PBEsol run on Au₅Se (P6̄2m) finished: lowest optical phonon at the zone centre (negative if imaginary) = -59.94 cm⁻¹
MACE-MPA-0 (machine-learned potential) run on MgZrMn4 (F-43m) finished: lowest optical phonon at the zone centre (negative if imaginary) = 100.2 cm⁻¹
HSE06 run on TaNb5 (Cmmm), on the lattice of TaMo5 finished: lowest optical phonon at the zone centre (negative if imaginary) = 144.3 cm⁻¹
r2SCAN run on MgZn4S3Te2 (Imm2) finished: lowest optical phonon at the zone centre (negative if imaginary) = 42.22 cm⁻¹, mean electronic relative permittivity = 5.982, long-wavelength refractive index (mean over directions) = 2.446
PBEsol run on PbCdSnTe₃ (P3m1) finished: lowest optical phonon at the zone centre (negative if imaginary) = 51.78 cm⁻¹
PBEsol run on In₇PAs₄Sb₂ (R3m) finished: lowest optical phonon at the zone centre (negative if imaginary) = 21.48 cm⁻¹, mean lattice thermal conductivity at 300 K = 8.356 W/(m K), lattice thermal conductivity across the c axis at 300 K = 9.020 W/(m K), mean lattice thermal conductivity at 300 K with a single isotope of each element = 8.379 W/(m K)
PET-OMAD-S (machine-learned potential) run on Ta₃Nb₄ (I4/mmm), -2.4% biaxial strain in the (001) plane finished: lowest optical phonon at the zone centre (negative if imaginary) = 40.92 cm⁻¹
PBEsol run on Li₃Cl₂At (Imm2), +1.2% biaxial strain in the (001) plane finished: lowest optical phonon at the zone centre (negative if imaginary) = 58.30 cm⁻¹, mean electronic relative permittivity = 3.157, long-wavelength refractive index (mean over directions) = 1.777
r2SCAN+D3(BJ)-ATM run on InAlWO6 (P-31c), +3% biaxial strain in the (0001) plane finished: lowest optical phonon at the zone centre (negative if imaginary) = 103.5 cm⁻¹, mean electronic relative permittivity = 4.732, long-wavelength refractive index (mean over directions) = 2.175, birefringence (extraordinary less ordinary index) = -0.154
PBEsol run on InB₃Sb₄ (Cm) finished: lowest optical phonon at the zone centre (negative if imaginary) = 27.56 cm⁻¹
PBEsol run on rock salt calcium oxide (Fm3̄m), -1.6% biaxial strain in the (111) plane finished: lowest optical phonon at the zone centre (negative if imaginary) = 288.0 cm⁻¹, mean electronic relative permittivity = 3.870, long-wavelength refractive index (mean over directions) = 1.967, birefringence (extraordinary less ordinary index) = 0.012 [observed: unstrained CaO (Fm-3m): electronic permittivity = 3.28 (square of refractive index, labelled sodium D line), refractive index = 1.838 (free lime in clinker)]
EAM (force field) run on TaPt (P4/nmm) (remark: doubtful: it relaxed to a cell whose proportions differ from the given one's by over 8%) finished: lowest optical phonon at the zone centre (negative if imaginary) = 91.36 cm⁻¹
PBEsol run on mercuric fluoride (Pnma) finished: lowest optical phonon at the zone centre (negative if imaginary) = 35.39 cm⁻¹
PBEsol run on ordered Ga₀.₂₅Al₀.₇₅N (C2/m), at 4 GPa finished: lowest optical phonon at the zone centre (negative if imaginary) = 199.0 cm⁻¹, mean lattice thermal conductivity at 300 K = 28.15 W/(m K), mean lattice thermal conductivity at 300 K with a single isotope of each element = 28.36 W/(m K)
rVV10 run on HfZrS3Te (P3m1) finished: lowest optical phonon at the zone centre (negative if imaginary) = 19.63 cm⁻¹
PBEsol run on Y₂Pt₂In (Immm) finished: lowest optical phonon at the zone centre (negative if imaginary) = 69.71 cm⁻¹, electron-phonon coupling constant λ = 0.467, electrons' mean free path at 300 K = 5.812 nm
r2SCAN run on C11b Cr2Al (I4/mmm), -1.6% biaxial strain in the (110) plane finished: lowest optical phonon at the zone centre (negative if imaginary) = 237.7 cm⁻¹
rVV10 run on lead oxalate (C2/c), on the lattice of SnC2O4 finished: lowest optical phonon at the zone centre (negative if imaginary) = 64.25 cm⁻¹
PBEsol run on CuHg₂GaS₄ (I4̄2m) finished: lowest optical phonon at the zone centre (negative if imaginary) = 43.13 cm⁻¹
PET-MAD-S 1.6 (machine-learned potential) run on VSiSb (P4/nmm) finished: lowest optical phonon at the zone centre (negative if imaginary) = 127.3 cm⁻¹
PET-MAD-S 1.6 (machine-learned potential) run on ordered Ga₀.₆Al₀.₄As₀.₂Sb₀.₈ (R3m) finished: lowest optical phonon at the zone centre (negative if imaginary) = 34.58 cm⁻¹
r2SCAN run on CsLiTeCl₆ (P312), at 6 GPa finished: lowest optical phonon at the zone centre (negative if imaginary) = -54.04 cm⁻¹, mean electronic relative permittivity = 3.662, long-wavelength refractive index (mean over directions) = 1.914
r2SCAN run on Ca₄SOF₄ (C2/m) finished: lowest optical phonon at the zone centre (negative if imaginary) = 49.08 cm⁻¹, mean electronic relative permittivity = 2.966, long-wavelength refractive index (mean over directions) = 1.722
HISS run on InSnCu₄ (F4̄3m), on the lattice of InNbCu4 finished: lowest optical phonon at the zone centre (negative if imaginary) = 65.52 cm⁻¹
PBEsol run on BaCuZnIn (R3m) finished: lowest optical phonon at the zone centre (negative if imaginary) = 63.48 cm⁻¹, resistivity from phonons at 300 K (in the basal plane) = 27.64 μΩ cm, resistivity from phonons at 300 K (along c) = 80.45 μΩ cm, electron-phonon coupling constant λ = 0.684, electrons' mean free path at 300 K = 5.586 nm
r2SCAN run on Sc₂FeCo₃ (P6₃/mmc) (remark: doubtful) finished: lowest optical phonon at the zone centre (negative if imaginary) = 72.03 cm⁻¹
PBEsol run on Zr3TiV2C6 (P3m1) finished: lowest optical phonon at the zone centre (negative if imaginary) = 106.8 cm⁻¹
r2SCAN run on ordered In₂.₅Ga₀.₅PBi₂ (C2) finished: lowest optical phonon at the zone centre (negative if imaginary) = 26.27 cm⁻¹
r2SCAN run on Al₄NAs₃ (Amm2), +1% biaxial strain in the (010) plane finished: lowest optical phonon at the zone centre (negative if imaginary) = -81.76 cm⁻¹
MACE-MPA-0 (machine-learned potential) run on Hf₇Te (Fm3̄m) finished: lowest optical phonon at the zone centre (negative if imaginary) = -69.55 cm⁻¹
PET-MAD-S 1.6 (machine-learned potential) run on Cu₂CdPbS₂Se₂ (C2), +3.6% shear strain between [010] and [100] finished: lowest optical phonon at the zone centre (negative if imaginary) = 57.58 cm⁻¹
PBEsol run on tetragonal zirconia, +4.5% shear strain between [100] and [001] finished: lowest optical phonon at the zone centre (negative if imaginary) = 124.2 cm⁻¹, mean lattice thermal conductivity at 300 K = 5.434 W/(m K), lattice thermal conductivity across the c axis at 300 K = 5.942 W/(m K), lattice thermal conductivity along the c axis at 300 K = 4.419 W/(m K), mean lattice thermal conductivity at 300 K with a single isotope of each element = 5.453 W/(m K) [observed: unstrained ZrO2 (P42/nmc): thermal conductivity = 2.3 W/(m K) (TZP ceramic); unstrained ZrO2 (tetragonal (Y-TZP), P42/nmc): thermal conductivity = 3 W/(m K) (ceramic, yttria-stabilised); unstrained ZrO2 (tetragonal, P42/nmc): thermal conductivity = 2.5 W/(m K) (ceramic, 293 K, Y2O3-stabilised (Y-TZP))]